At the r²SCAN level, SnMgGeO$_{5}$ (C2/c) shows a volume of the unit cell (32 atoms) of 380.6 Å³. According to HSE, Ta$_{2}$CaO$_{4}$ (Pnnm) has a volume of the unit cell of 174.0 Å³ and a number of atoms in the cell of 14. At the r²SCAN level, AcCuOS (P4/nmm) shows a unit cell volume (Z = 2) of 145.3 Å³. According to HSE, Ge$_{2}$Se$_{3}$S (Fmm2) has a unit-cell volume of 534.3 Å³ and a number of atoms in the cell of 24. According to r²SCAN, W$_{2}$CO$_{2}$ (P6$_{3}$/mmc) has a cell volume V (10 atoms) of 113.8 Å³. At the PET-OMat-S (machine-learned potential) level, Ir2PtGe4 (C2/m) shows a cell volume (14 atoms) of 256.6 Å³. According to SevenNet-0 (machine-learned potential), Nb$_{2}$Ti$_{2}$HfN$_{5}$ (R3m) has a unit-cell volume (hexagonal axes) of 318.7 Å³ and a number of formula units Z of 3. At the LDA level, 2H-PbI$_{2}$ shows a unit cell volume of 118.3 Å³, a number of atoms in the cell of 3 and a volume per atom of 39.44 Å³. According to AM05, Sm4GaSbS9 (Aea2) has a volume of the unit cell of 2674 Å³ and a number of atoms in the cell of 120. According to r²SCAN, PbZr4N3 (P6_3/mmc) has a unit cell volume of 238.6 Å³ and a number of formula units Z of 2. According to LDA, ZrTaS$_{4}$ (P$\bar{6}$m2) has a unit cell volume (Z = 1) of 116.4 Å³ and a volume per atom of 19.40 Å³. According to PET-OMAD-S (machine-learned potential), Na2ZnPbSeS3 (Cm) has a volume of the conventional unit cell of 419.5 Å³, a number of atoms in the cell of 16 and a volume per atom of 26.22 Å³. At the HSE level, BiTl$_{2}$CsF$_{6}$ (Pmmm) shows a unit cell volume (10 atoms) of 207.0 Å³. According to r²SCAN, BaCaZn2Ga2 (P-3m1) has a unit cell volume of 145.2 Å³ and a number of atoms in the cell of 6. At the optB88-vdW level, SbB$_{5}$P$_{6}$ (Amm2) shows a cell volume V (24 atoms) of 433.4 Å³. According to r²SCAN, Tl2ZrO5 (Pnma) has a unit cell volume (32 atoms) of 447.7 Å³. At the r²SCAN level, ScLaF$_{6}$ (Fm$\bar{3}$m) shows a volume of the conventional unit cell (32 atoms) of 660.8 Å³. At the GGA-PBE level, SrCO$_{3}$ (Pnma) shows a unit cell volume of 298.5 Å³ and a number of atoms in the cell of 20. According to r2SCAN+U, AlMn$_{2}$NiLi$_{2}$O$_{8}$ (P2$_{1}$) has a cell volume of 263.5 Å³ and a number of formula units Z of 2. At the WC level, Al3InP4 (P-43m) shows a conventional cell volume (8 atoms) of 172.5 Å³. According to r2SCAN+rVV10, SnScSe$_{3}$ (P$\bar{3}$1m) has a conventional cell volume (10 atoms) of 270.1 Å³ and a volume per atom of 27.01 Å³. According to r2SCAN+D3, Al$_{3}$Ni$_{2}$Ce (P6/mmm) has a unit cell volume of 94.98 Å³ and a number of formula units Z of 1. According to GGA-PBE, MnCaSe$_{2}$ (I4$_{1}$/amd) has a unit cell volume of 738.1 Å³ and a number of atoms in the cell of 32. According to r²SCAN, MoTiGe$_{4}$ (P2/c) has a unit cell volume (Z = 2) of 186.2 Å³ and a volume per atom of 15.51 Å³.